{"formula": "Ag2Sr3O5", "sg": "Immm", "xc": "r2SCAN", "states at the Fermi level per eV per atom of its element (Ag 4d)": 0.35, "states at the Fermi level per eV per atom of its element (Sr 4d)": 0.016, "states at the Fermi level per eV per atom of its element (O 2p)": 0.21}